Calculated properties

| Compound | Space group | Functional | Result |
|---|---|---|---|
| Mn2Pt4Cu3 | C2/m | DFT-r2SCAN | Bader volume averaged over Mn sites 10.0 Å3; Bader volume averaged over Pt sites 17.9 Å3; Bader volume averaged over Cu sites 11.0 Å3 |
| CsLa2CuTeSe3 | Cmcm | r2SCAN+rVV10 | Bader volume averaged over Cs sites 37.0 Å3; Bader volume averaged over La sites 22.4 Å3; Bader volume averaged over Cu sites 15.9 Å3; Bader volume averaged over Te sites 50.3 Å3; Bader volume averaged over Se sites 34.8 Å3 |
| CoMnPtO6 | P-31c | r2SCAN+U | Bader volume averaged over Co sites 6.8 Å3; Bader volume averaged over Mn sites 7.1 Å3; Bader volume averaged over Pt sites 11.3 Å3; Bader volume averaged over O sites 10.0 Å3 |
| Mn3Cr3Ti2O16 | P1 | r2SCAN+U | Bader volume averaged over Mn sites 6.7 Å3; Bader volume averaged over Cr sites 6.9 Å3; Bader volume averaged over Ti sites 6.9 Å3; Bader volume averaged over O sites 12.4 Å3 |
| Sr2CoAuN | P4/mmm | DFT-r2SCAN | Bader volume averaged over Sr sites 18.3 Å3; Bader volume averaged over Co sites 18.9 Å3; Bader volume averaged over Au sites 34.1 Å3; Bader volume averaged over N sites 14.6 Å3 |
| TaMnRuPt | Pmmm | DFT-r2SCAN | Bader volume averaged over Ta sites 12.9 Å3; Bader volume averaged over Mn sites 10.5 Å3; Bader volume averaged over Ru sites 16.8 Å3; Bader volume averaged over Pt sites 19.6 Å3 |
| C14H12CuN8S2 | C2/c | r2SCAN+rVV10 | Bader volume averaged over Cu sites 10.0 Å3; Bader volume averaged over C sites 9.6 Å3; Bader volume averaged over N sites 14.5 Å3; Bader volume averaged over H sites 6.1 Å3; Bader volume averaged over S sites 29.2 Å3 |
| Zr2Ta | Cm | DFT-r2SCAN | Bader volume averaged over Zr sites 19.5 Å3; Bader volume averaged over Ta sites 25.3 Å3 |
| Hf4CuSi | P4/mcc | DFT-r2SCAN | Bader volume averaged over Hf sites 18.1 Å3; Bader volume averaged over Cu sites 18.4 Å3; Bader volume averaged over Si sites 20.6 Å3 |
| CH6Cl3HgN | P3_2 | r2SCAN+rVV10 | Bader volume averaged over N sites 12.5 Å3; Bader volume averaged over H sites 4.8 Å3; Bader volume averaged over Hg sites 21.9 Å3; Bader volume averaged over C sites 10.1 Å3; Bader volume averaged over Cl sites 30.9 Å3 |
| C6H20I4N2O2Pb | P21/c | r2SCAN+rVV10 | Bader volume averaged over N sites 13.2 Å3; Bader volume averaged over H sites 5.0 Å3; Bader volume averaged over Pb sites 27.0 Å3; Bader volume averaged over C sites 7.9 Å3; Bader volume averaged over O sites 16.1 Å3; Bader volume averaged over I sites 51.1 Å3 |
| LaPt2Si2 | P2_1/c | DFT-r2SCAN | Bader volume averaged over La sites 20.0 Å3; Bader volume averaged over Pt sites 23.2 Å3; Bader volume averaged over Si sites 12.7 Å3 |
| PrPt | Pnma | DFT-r2SCAN | Bader volume averaged over Pr sites 20.6 Å3; Bader volume averaged over Pt sites 28.6 Å3 |
| C2H7AsO2 | C2/c | r2SCAN+rVV10 | Bader volume averaged over C sites 12.9 Å3; Bader volume averaged over H sites 5.5 Å3; Bader volume averaged over As sites 10.3 Å3; Bader volume averaged over O sites 17.7 Å3 |
| Ca2CuAg | Amm2 | DFT-r2SCAN | Bader volume averaged over Ca sites 16.3 Å3; Bader volume averaged over Cu sites 32.1 Å3; Bader volume averaged over Ag sites 36.4 Å3 |
| OsC3O3I2 | C2/m | r2SCAN+rVV10 | Bader volume averaged over Os sites 15.9 Å3; Bader volume averaged over C sites 9.5 Å3; Bader volume averaged over O sites 19.6 Å3; Bader volume averaged over I sites 43.9 Å3 |
| C15H17CuN5O | P2_1 | r2SCAN+rVV10 | Bader volume averaged over Cu sites 11.4 Å3; Bader volume averaged over C sites 10.0 Å3; Bader volume averaged over O sites 15.2 Å3; Bader volume averaged over N sites 12.7 Å3; Bader volume averaged over H sites 6.3 Å3 |
| AgScSe2 | R3m | DFT-r2SCAN | Bader volume averaged over Ag sites 23.4 Å3; Bader volume averaged over Sc sites 10.8 Å3; Bader volume averaged over Se sites 30.5 Å3 |
| Sc3Ni2PdGa3 | P-62m | DFT-r2SCAN | Bader volume averaged over Sc sites 10.9 Å3; Bader volume averaged over Ni sites 18.9 Å3; Bader volume averaged over Pd sites 20.1 Å3; Bader volume averaged over Ga sites 17.9 Å3 |
| YZr4O9 | P1 | DFT-r2SCAN | Bader volume averaged over Y sites 12.2 Å3; Bader volume averaged over Zr sites 10.7 Å3; Bader volume averaged over O sites 13.0 Å3 |
| Pd5Se4 | P2_1/c | DFT-r2SCAN | Bader volume averaged over Pd sites 17.1 Å3; Bader volume averaged over Se sites 20.9 Å3 |
| Ba3Sr2Si2N6 | C2/c | DFT-r2SCAN | Bader volume averaged over Ba sites 25.8 Å3; Bader volume averaged over Sr sites 18.6 Å3; Bader volume averaged over Si sites 3.7 Å3; Bader volume averaged over N sites 19.1 Å3 |
| Ca3Zn2Ga9 | Immm | DFT-r2SCAN | Bader volume averaged over Ca sites 13.9 Å3; Bader volume averaged over Zn sites 17.6 Å3; Bader volume averaged over Ga sites 21.1 Å3 |
| Rb3WCl2F6 | P-3m1 | r2SCAN+U | Bader volume averaged over Rb sites 28.2 Å3; Bader volume averaged over W sites 9.5 Å3; Bader volume averaged over Cl sites 36.7 Å3; Bader volume averaged over F sites 16.4 Å3 |
| SrGa5 | I4/mmm | DFT-r2SCAN | Bader volume averaged over Sr sites 19.1 Å3; Bader volume averaged over Ga sites 21.4 Å3 |
| Li2B6O9F2 | Cc | DFT-r2SCAN | Bader volume averaged over Li sites 3.4 Å3; Bader volume averaged over B sites 1.4 Å3; Bader volume averaged over O sites 16.5 Å3; Bader volume averaged over F sites 15.6 Å3 |
| Cs2SnTe3 | P-1 | r2SCAN+rVV10 | Bader volume averaged over Cs sites 41.9 Å3; Bader volume averaged over Sn sites 26.0 Å3; Bader volume averaged over Te sites 56.2 Å3 |
| ZrTi2NiPd3As4 | Pm | DFT-r2SCAN | Bader volume averaged over Zr sites 13.6 Å3; Bader volume averaged over Ti sites 10.5 Å3; Bader volume averaged over Ni sites 13.0 Å3; Bader volume averaged over Pd sites 18.1 Å3; Bader volume averaged over As sites 20.3 Å3 |
| RaHfF6 | R-3m | DFT-r2SCAN | Bader volume averaged over Ra sites 27.1 Å3; Bader volume averaged over Hf sites 9.7 Å3; Bader volume averaged over F sites 15.5 Å3 |
| AuSbSe | Pca2_1 | r2SCAN+rVV10 | Bader volume averaged over Au sites 24.6 Å3; Bader volume averaged over Sb sites 26.4 Å3; Bader volume averaged over Se sites 27.1 Å3 |
| Ca4Cu5Sn3 | Cm | DFT-r2SCAN | Bader volume averaged over Ca sites 14.3 Å3; Bader volume averaged over Cu sites 21.3 Å3; Bader volume averaged over Sn sites 30.8 Å3 |
| Ag3In2Ga5 | C2/c | DFT-r2SCAN | Bader volume averaged over Ag sites 20.2 Å3; Bader volume averaged over In sites 23.1 Å3; Bader volume averaged over Ga sites 17.9 Å3 |